With r2SCAN, we obtain for tetragonal Mg₂SnSiN₄ (space group I-4, No. 82) (biaxial ε∥ = -3%, (001) plane) (remark: without LO-TO splitting) a highest zone-center phonon of 804 cm-1.